First-principles data

Crystal; Symmetry; Case; Functional; Remark; Result; measured
LaCoGe2; Cmmm; -; r2SCAN meta-GGA; -; "energy above hull 25 meV/atom; cohesive energy 4.73 eV/atom; states at Fermi level 0.38 per eV per atom; unenhanced Sommerfeld coefficient 3.60 mJ/(mol K²); density 7.34 g/cm³"; -
cubic perovskite BaNbO3; Pm-3m; at 5 GPa; PET-OMAD-S (machine-learned potential); -; "lowest optical phonon at the zone centre (negative if imaginary) 140.5 cm⁻¹; mean linear thermal expansion coefficient at 300 K 6.168 10⁻⁶/K; mean Grüneisen parameter at 300 K 1.454; heat capacity at constant pressure at 300 K 101.65 J/(mol K); entropy at 298.15 K 107.65 J/(mol K)"; -
CoGe2; Fm-3m; -; r2SCAN meta-GGA; -; "mean linear thermal expansion coefficient at 300 K 12.86 10⁻⁶/K; mean Grüneisen parameter at 300 K 1.976; heat capacity at constant pressure at 300 K 72.84 J/(mol K); entropy at 298.15 K 96.24 J/(mol K)"; -
AuAg5Pd6; C2/m; -; r2SCAN meta-GGA; -; "energy above hull 1 meV/atom; cohesive energy 3.62 eV/atom; states at Fermi level 0.50 per eV per atom; unenhanced Sommerfeld coefficient 14.0 mJ/(mol K²); density 11.9 g/cm³; formation energy with spin-orbit coupling -0.085 eV/atom"; -
InYBa2Te5; Cmc21; -; r2SCAN+rVV10; -; "vibrational entropy (50 K) 83.7 J/(mol K); vibrational entropy (100 K) 196.2 J/(mol K); vibrational entropy (200 K) 337.5 J/(mol K); vibrational entropy (298 K) 423.9 J/(mol K); vibrational entropy (600 K) 579.6 J/(mol K); vibrational entropy (1000 K) 693.9 J/(mol K)"; -
VCrIr3Fe3; P-6m2; -; PBEsol+DMFT; -; electronic heat capacity coefficient γ 53.616 mJ/(mol K²); -
TiAlO3; P1; -; r2SCAN+U; -; "vibrational entropy (50 K) 1.0 J/(mol K); vibrational entropy (100 K) 8.5 J/(mol K); vibrational entropy (200 K) 36.0 J/(mol K); vibrational entropy (298 K) 66.0 J/(mol K); vibrational entropy (600 K) 137.5 J/(mol K); vibrational entropy (1000 K) 197.5 J/(mol K)"; -
Ru; Cmcm; -; PBEsol+DMFT; -; electronic heat capacity coefficient γ 2.173 mJ/(mol K²); Ru (P63/mmc): Sommerfeld coefficient 3.1 mJ/(mol K²)
GeO2; Ama2; -; r2SCAN meta-GGA; -; "lowest optical phonon at the zone centre (negative if imaginary) 41.43 cm⁻¹; mean Grüneisen parameter at 300 K 0.225; heat capacity at constant pressure at 300 K 52.56 J/(mol K); entropy at 298.15 K 59.88 J/(mol K)"; "GeO2 (hexagonal, P3121): heat capacity 12.45 cal/(mol K) (298.15 K); GeO2 (phase not stated): standard entropy 55 J/(mol K) (298 K); GeO2 (rutile, P42/mnm): Grüneisen parameter 1.166 (293 K, thermal, from Hill average bulk modulus, ultrasonic pulse)"
Pd5La2Si; I4mm; -; r2SCAN meta-GGA; -; "energy above hull 78 meV/atom; cohesive energy 4.96 eV/atom; states at Fermi level 0.11 per eV per atom; unenhanced Sommerfeld coefficient 2.08 mJ/(mol K²); density 8.38 g/cm³"; -
Ru5Nb2HfB2; Cmmm; -; r2SCAN meta-GGA; -; "energy above hull 0.0 meV/atom; cohesive energy 6.93 eV/atom; states at Fermi level 0.23 per eV per atom; unenhanced Sommerfeld coefficient 5.4 mJ/(mol K²); density 10.99 g/cm³; formation energy with spin-orbit coupling -0.623 eV/atom"; -
BAl2N3; Cmc21; -; r2SCAN meta-GGA; -; "lowest optical phonon at the zone centre (negative if imaginary) 281.7 cm⁻¹; mean linear thermal expansion coefficient at 300 K 2.655 10⁻⁶/K; mean Grüneisen parameter at 300 K 0.800; heat capacity at constant pressure at 300 K 79.56 J/(mol K); entropy at 298.15 K 46.608 J/(mol K)"; -
Ti6O; P-31m; uniaxial [11-20] strain of +2%, laterally clamped; PBEsol+DMFT; -; electronic heat capacity coefficient γ 14.413 mJ/(mol K²); -
NiHf6Ge2; P-62m; +0.5% uniaxial deformation along [0001]; PBEsol+DMFT; -; electronic heat capacity coefficient γ 19.530 mJ/(mol K²); -
V2SSe2Te; P3m1; -; PBEsol+DMFT; -; electronic heat capacity coefficient γ 34.392 mJ/(mol K²); -
Ru4CrTi5; P4/mmm; -; r2SCAN meta-GGA; -; "energy above hull 18 meV/atom; cohesive energy 5.87 eV/atom; states at Fermi level 0.44 per eV per atom; unenhanced Sommerfeld coefficient 10.3 mJ/(mol K²); density 8.01 g/cm³"; -
Zr3Lu4O12; P1; -; r2SCAN meta-GGA; -; "vibrational entropy (50 K) 28 J/(mol K); vibrational entropy (100 K) 99 J/(mol K); vibrational entropy (200 K) 255 J/(mol K); vibrational entropy (298 K) 390 J/(mol K); vibrational entropy (600 K) 678 J/(mol K); vibrational entropy (1000 K) 910 J/(mol K)"; -
In2CuAsSe2; I-4m2; -; r2SCAN+rVV10; -; "energy above hull 9 meV/atom; cohesive energy 3.45 eV/atom; states at Fermi level 0.004 per eV per atom; unenhanced Sommerfeld coefficient 0.054 mJ/(mol K²); density 5.71 g/cm³"; -
Mn2FeCo3Si6; C2/m; -; PBEsol+DMFT; -; electronic heat capacity coefficient γ 20.32 mJ/(mol K²); -
Zr5CuSb3; P63/mcm; -; r2SCAN meta-GGA; -; "isochoric heat capacity (50 K) 66.6 J/(mol K); isochoric heat capacity (100 K) 152.1 J/(mol K); isochoric heat capacity (200 K) 202.5 J/(mol K); isochoric heat capacity (298 K) 214.2 J/(mol K); isochoric heat capacity (600 K) 221.4 J/(mol K); isochoric heat capacity (1000 K) 223.2 J/(mol K)"; -
Cu3Pt3Sc2; Pmmm; -; r2SCAN meta-GGA; -; "energy above hull 80 meV/atom; cohesive energy 5.32 eV/atom; states at Fermi level 0.46 per eV per atom; unenhanced Sommerfeld coefficient 8.64 mJ/(mol K²); density 12.08 g/cm³; formation energy with spin-orbit coupling -0.711 eV/atom"; -
NbZrSc2O; P4/mmm; -; r2SCAN meta-GGA; -; "energy above hull 92 meV/atom; cohesive energy 5.80 eV/atom; states at Fermi level 0.63 per eV per atom; unenhanced Sommerfeld coefficient 7.40 mJ/(mol K²); density 5.52 g/cm³"; -
Na2MgUTe4; P2/m; -; r2SCAN+rVV10; -; "energy above hull 19 meV/atom; cohesive energy 3.59 eV/atom; states at Fermi level 0.26 per eV per atom; unenhanced Sommerfeld coefficient 4.96 mJ/(mol K²); density 5.61 g/cm³; formation energy with spin-orbit coupling -1.079 eV/atom"; -
Os2IrTe6; Pnma; element: Te; r2SCAN, harmonic; -; "ratio of the lowest phonon gap's upper edge to its lower (1 if there is no gap) by r2SCAN 1; zero-point energy by r2SCAN 27.8 meV per atom; vibrational entropy at 298 K by r2SCAN 315.9 J/(mol K); mean frequency of Te's vibrations by r2SCAN 153 cm⁻¹; mean force constant of Te by r2SCAN 190 N/m; root-mean-square displacement of Te along one axis at 0 K by r2SCAN 0.0313 Å"; -
LiZrNiGa; F-43m; -; r2SCAN meta-GGA; -; "isochoric heat capacity (50 K) 16.4 J/(mol K); isochoric heat capacity (100 K) 48.8 J/(mol K); isochoric heat capacity (200 K) 77.6 J/(mol K); isochoric heat capacity (298 K) 88.0 J/(mol K); isochoric heat capacity (600 K) 96.4 J/(mol K); isochoric heat capacity (1000 K) 98.4 J/(mol K)"; -
Al4Co5; I4/mmm; -3% equibiaxial strain in (001); PBEsol+DMFT; -; electronic heat capacity coefficient γ 42.246 mJ/(mol K²); -
Ga3PtSc2; P3m1; -; r2SCAN meta-GGA; -; "energy above hull 61 meV/atom; cohesive energy 4.59 eV/atom; states at Fermi level 0.54 per eV per atom; unenhanced Sommerfeld coefficient 7.62 mJ/(mol K²); density 7.62 g/cm³; formation energy with spin-orbit coupling -0.876 eV/atom"; -
non-crystalline Al0.64Na0.26Si0.1O1.29; -; -; r2SCAN+rVV10; a learned potential made the glass; "vibrational entropy at 300 K 1.92 k_B per atom; zero-point energy 85.3 meV/atom"; -
non-crystalline As20Ge24Te56; -; -; r2SCAN+rVV10; a learned potential made the glass; "vibrational entropy at 300 K 5.46 k_B per atom; zero-point energy 22.0 meV/atom"; -
YPd6Sb; P4/mmm; -1.2% uniaxial strain along [001]; PBEsol+DMFT; -; electronic heat capacity coefficient γ 11.480 mJ/(mol K²); -
Rb2PuZrTe4; P2/m; -; r2SCAN+rVV10; -; "energy above hull 24 meV/atom; cohesive energy 3.96 eV/atom; states at Fermi level 0.48 per eV per atom; unenhanced Sommerfeld coefficient 9.04 mJ/(mol K²); density 5.93 g/cm³; formation energy with spin-orbit coupling -1.277 eV/atom"; -
PtVGe; P21/m; -; PBEsol+DMFT; -; electronic heat capacity coefficient γ 5.028 mJ/(mol K²); -